Computed values

* Al3NAs2 (#119): PBE unit cell volume (Z = 2) 218.1 Å³
* SiGe (#38): revTPSS unit cell volume 337.3 Å³, number of formula units Z 8
* Sn5Si3 (#156): PBE unit cell volume 240.1 Å³, number of formula units Z 1
* Li3TaO4 (#121): optB86b-vdW unit cell volume 183.9 Å³, number of atoms in the cell 16
* Ag2CuZnCl6 (#1): r²SCAN unit cell volume (10 atoms) 235.7 Å³
* HfAuCu4 (#216): LDA unit cell volume (24 atoms) 310.9 Å³, volume per atom 12.95 Å³
* Cs2SrZn2SeS3 (Cm): r²SCAN unit cell volume (Z = 2) 522.3 Å³, volume per atom 29.02 Å³
* LiZrAsS (#156): HSE06 unit cell volume 84.28 Å³, number of atoms in the cell 4, volume per atom 21.07 Å³
* KNa2Cl3 (#71): SevenNet-l3i5 (machine-learned potential) unit cell volume 315.6 Å³, number of atoms in the cell 12, volume per atom 26.30 Å³
* Sr2BiCl (#166): AM05 unit cell volume (hexagonal axes, Z = 3) 416.2 Å³
* TiRu2Sb (P4/mmm): MS2 unit cell volume 61.10 Å³, number of formula units Z 1
* Pt4In (#87): r²SCAN unit cell volume (Z = 2) 161.0 Å³
* InGa3Al2Sb6 (P3m1): PBE unit cell volume 374.0 Å³, number of atoms in the cell 12
* W3TiC2Si2 (#156): PBEsol unit cell volume (8 atoms) 101.0 Å³, volume per atom 12.62 Å³
* cubic LaTiO3 (Pm-3m): mBEEF unit cell volume (Z = 1) 60.93 Å³
* Ca2SbBr (#187): PET-OMat-S (machine-learned potential) unit cell volume 152.9 Å³, number of formula units Z 1, volume per atom 38.22 Å³
* MgHgZnCdS4 (Cm): PBEsol unit cell volume 365.6 Å³, number of atoms in the cell 16
* Ti3SnV2S4 (#187): PBE unit cell volume 155.0 Å³, number of formula units Z 1
* Ba2BO3Br (P-3m1): HSE06 unit cell volume 293.8 Å³, number of formula units Z 2
* Rh2ZnB2 (#139): r²SCAN unit cell volume 108.6 Å³, number of formula units Z 2
* InZr2Te4 (P2/m): r²SCAN unit cell volume (Z = 1) 238.6 Å³
* ordered AgIn0.0625Ga0.5Al0.4375Se2 (#82): HSEsol unit cell volume (128 atoms) 3108 Å³
* ordered Ba2PdTe0.5S0.5 (#74): HSE06 unit cell volume 1194 Å³, number of atoms in the cell 32
* GaAlSb2 (#8): PBE unit cell volume 191.7 Å³, number of formula units Z 2